rhombohedral RhBiO₃ (R3c, #161); r2SCAN meta-GGA; average net Bader charge per Bi atom 1.96 e; average net Bader charge per Rh atom 1.32 e; average net Bader charge per O atom -1.09 e